Simulation summary

With HSE06 with spin–orbit coupling, we obtain for In0.8125Ga0.1875As0.375P0.625/In0.75Ga0.25As on InP(001) a conduction band offset E<sub>c</sub>(second layer) − E<sub>c</sub>(first layer) of -0.300 eV, a valence band offset E<sub>v</sub>(first layer) − E<sub>v</sub>(second layer) of -0.306 eV, a theoretical band gap E<sub>g</sub> of the first layer of 1.05 eV and a theoretical band gap E<sub>g</sub> of the second layer of 0.448 eV.
With DFT-r2SCAN, we obtain for Ni<sub>9</sub>SbZn<sub>2</sub> (P4/mmm, tetragonal) an electric field gradient V<sub>zz</sub> at Zn of 0.41 ×10²¹ V/m², a η of the EFG at Zn of 0.00, a magnitude of C<sub>Q</sub>(Zn) of 1.21 MHz, a highest nuclear quadrupole resonance frequency of zinc of 0.362 MHz, an electric field gradient V<sub>zz</sub> at Sb of 4.06 ×10²¹ V/m² and a η of the EFG at Sb of 0.00.
Calculations on SeTeY<sub>2</sub> (P4mm, tetragonal) with WC yield a theoretical energy band gap of 0.00 eV.
With r²SCAN+U, we obtain for La<sub>5</sub>O<sub>17</sub>Ti<sub>5</sub> (Pnnm, orthorhombic) a calculated density of 5.86 g/cm3.
Calculations on BaLaN<sub>4</sub> (C2, monoclinic) with DFT-r2SCAN yield a Drude plasma energy ħΩ_p of 4.58 eV, a Fermi-surface rms average of v<sub>F</sub> of 5.01 ×10⁵ m/s, a figure of merit ρ<sub>0λ</sub> of 12.2 ×10⁻¹⁶ Ω m², a smallest principal plasma frequency of 2.50 eV, a maximum plasma frequency of 5.33 eV and a product of bulk resistivity and mean free path (ρ<sub>0λ</sub>) along the optimal axis of 8.89 ×10⁻¹⁶ Ω m².
Calculations on C<sub>6</sub>H<sub>12</sub>N<sub>2</sub>PdS<sub>4</sub> (P-1, triclinic) (at 6 GPa) with HSE06+BSE yield a first bright exciton energy E<sub>X</sub> of 2.744 eV.
Calculations on Cd<sub>2</sub>EuSn<sub>2</sub>Sr (P3m1, trigonal) with DFT-r2SCAN yield a ΔE<sub>f</sub> of -0.64 eV/atom.
With DFT-r2SCAN, we obtain for pirquitasite (AZTS) (I-4, tetragonal) an Ag root mean square displacement (1D RMSD) at 298 K of 0.178 Å, a Zn root mean square displacement (1D RMSD) at 298 K of 0.127 Å, a Sn root mean square displacement (1D RMSD) at 298 K of 0.107 Å and a S root mean square displacement (1D RMSD) at 298 K of 0.123 Å.
With r²SCAN+rVV10, we obtain for Ac<sub>2</sub>Cl<sub>2</sub>Ge (P-3m1, trigonal) a hole effective mass in the ab plane of 1.3 mₑ and an effective mass of holes in the c direction of 6.4 mₑ.
Calculations on Ba3YMg4 (P4/mmm) with DFT-r2SCAN yield a DOS at the Fermi level of 0.70 per eV per atom.
With DFT-r2SCAN, we obtain for Ti6InGa (Pm-3) a volume per atom of 17.2 Å3/atom.
Calculations on Ir2AgZn4 (Cmmm) with DFT-PBEsol (remark: without LO-TO splitting) yield a top zone-centre optical mode of 257 1/cm.
With r²SCAN+rVV10, we obtain for tantalum nitride (10-10) (P-62m) deposited on triclinic calcium pyrovanadate (001) a shortest film–substrate distance of 1.93 Å and an interfacial dipole energy of -1.69 eV.
Calculations on O vacancy in KMgP3O9 (P-6c2) (site 12l at 0.07 0.41 0.12, in the growth that favours it most) with r²SCAN with HSE06 band edges (remark: further charges may be stable) yield an energy of defect formation with the Fermi level at the gap centre of 1.11 eV.
Calculations on C<sub>4</sub>GeSi<sub>4</sub>Sn (Cm, monoclinic) with DFT-HSE06 yield a density of states within about 0.2 eV of the Fermi energy of 0.071 states/eV per atom.
Calculations on fayalite (iron(II) orthosilicate) (at 300 K) with r²SCAN+U yield a percentage ratio of third-order to harmonic forces under classical thermal sampling of 14, a Γ<sub>4ph</sub> as a percentage of Γ<sub>total</sub> for heat-carrying phonons of 10 and a percentage contribution of tunneling to thermal conductivity of 14.
With r²SCAN with HSE06 band edges, we obtain for interstitial O in DyNbO4 (I41/a) (in the growth that favours it most) a defect formation energy of the +2 charge state for E<sub>F</sub> at the valence band edge of 0.87 eV, a defect formation energy of the +1 charge state for E<sub>F</sub> at the valence band edge of 1.70 eV, a defect formation energy of the 0 charge state for E<sub>F</sub> at the valence band edge of 2.63 eV, a defect formation energy of the -1 charge state for E<sub>F</sub> at the valence band edge of 5.29 eV and a defect formation energy of the -2 charge state for E<sub>F</sub> at the valence band edge of 7.71 eV.
Calculations on a-IZO (In:Zn = 55:45) with r²SCAN+rVV10 (remark: a learned potential made the glass; this method failed its lab check; its conductivities tend to be low) yield a κ at room temperature in the Allen-Feldman model of 0.788 W/mK and a heat diffusivity at room temperature of 0.305 mm²/s.
With DFT-r2SCAN, we obtain for AuLa<sub>5</sub>Zn<sub>4</sub> (P4/mmm, tetragonal) a second-order elastic constant C<sub>11</sub> of 79.3 GPa, a second-order elastic constant C<sub>12</sub> of 41.4 GPa, a second-order elastic constant C<sub>13</sub> of 40.9 GPa, a second-order elastic constant C<sub>33</sub> of 73.6 GPa, a second-order elastic constant C<sub>44</sub> of 31.2 GPa and a second-order elastic constant C<sub>66</sub> of 34.0 GPa.
Calculations on a random substitutional alloy of BaTi<sub>0.095</sub>Zr<sub>0.905</sub>O<sub>3</sub> (Pm-3m, cubic) with DFT-r2SCAN yield a ΔE<sub>f</sub> of -3.58 eV/atom.
With r²SCAN+rVV10, we obtain for Ba<sub>2</sub>CuRh (P6<sub>3</sub>/mmc, hexagonal) a 400–700 nm absorption cross section per volume of a sphere in water in the small-particle limit of 21 μm²/μm³ and a 700–1350 nm absorption cross section per volume of a sphere in water in the small-particle limit of 9.8 μm²/μm³.
With r²SCAN+rVV10, we obtain for CsHgSe<sub>3</sub>Tb (Cmcm, orthorhombic) a Se 4p-band center vs. VBM (occupied states) of -1.77 eV.
With DFT-r2SCAN, we obtain for AuCu<sub>2</sub>Pd (P4/mmm, tetragonal) an absorptive part ε<sub>2</sub> of the interband dielectric function averaged from 800 to 2500 nm of 23.
Calculations on a neutral S vacancy in La<sub>4</sub>S<sub>3</sub>Te (P6<sub>3</sub>/mmc, hexagonal) (S-rich) with r²SCAN+rVV10 yield a formation enthalpy of 5.26 eV.
Calculations on AlW<sub>3</sub> (Cmcm, orthorhombic) with DFT-r2SCAN yield an average Bader volume of W of 18.3 Å³ and an average Bader volume of Al of 7.4 Å³.
With vdW-DF-cx, we obtain for Sn replacing Nb (site 1 of 4) in IrNb<sub>6</sub>W (Amm2, orthorhombic) (1 in 24) a density of states within about 0.4 eV of the Fermi energy of 0.687 states/eV per atom.
Calculations on the (001) surface of CuSb<sub>3</sub>Zr<sub>2</sub> (P-4m2, tetragonal) with DFT-r2SCAN yield a r2SCAN-calculated energy of nondissociative adsorption of NH<sub>3</sub> of -0.67 eV.
With DFT-r2SCAN, we obtain for AuInPd<sub>4</sub> (C2/m, monoclinic) a Re(ε) at 633 nm of -7.2 and an ε<sub>2</sub> at 633 nm of 15.
Calculations on La2TeH4 (R-3m) with MACE-MPA-0 (machine-learned potential) yield a lowest zone-centre optic mode frequency (negative when imaginary) of 68.56 1/cm.
Calculations on As<sub>2</sub>BaCuMn (I-4m2, tetragonal) with DFT-r2SCAN yield an electric field gradient V<sub>zz</sub> at Ba of -1.66 ×10²¹ V/m², a η of the EFG at Ba of 0.00, a magnitude of C<sub>Q</sub>(Ba) of 9.48 MHz, a highest nuclear quadrupole resonance frequency of barium of 4.74 MHz, an electric field gradient V<sub>zz</sub> at Mn of 2.04 ×10²¹ V/m² and a η of the EFG at Mn of 0.00.
Calculations on the (110) surface of plutonium diantimonide (Cmce, orthorhombic) (8.6 Å film) with PBEsol+SOC yield a γ<sub>surf</sub> of 0.71 J/m2.
Calculations on a neutral C vacancy in Si7C (P-43m) (C-rich) with DFT-r2SCAN yield a ΔE<sub>f</sub> without atomic relaxation of 2.18 eV.